DFT results

crystal & symmetry & theory & result \\
\hline
Cd3 Mg1 Se2 Te2 & P3m1, No. 156 & PET-OMat-S (machine-learned potential) & volume of the conventional unit cell 519.5 Å³; number of formula units Z 2; volume per atom 32.47 Å³ \\
Li3 Mn3 O8 & Pmna, No. 53 & r²SCAN & volume of the conventional unit cell 263.8 Å³; number of atoms in the cell 28 \\
Ge5 Sn1 & I-4m2, No. 119 & PBEsol & volume of the conventional unit cell 297.4 Å³; number of atoms in the cell 12 \\
cubic strontium zirconium oxide & - & rigid-ion Morse (force field) & volume of the conventional unit cell (5 atoms) 71.92 Å³ \\
Ag1 Cu2 P1 S4 & I-42m, No. 121 & r²SCAN & volume of the conventional unit cell (Z = 2) 294.7 Å³ \\
lutetium(III) chloride & C2/m, No. 12 & PBE+D3(BJ) & volume of the conventional unit cell (16 atoms) 460.4 Å³ \\
Cu2 Ga1 In1 Se4 & I-4, No. 82 & PBE & volume of the conventional unit cell 385.7 Å³; number of atoms in the cell 16 \\
Mg1 S8 Zr4 & C2/m, No. 12 & r²SCAN & volume of the conventional unit cell (Z = 2) 569.9 Å³ \\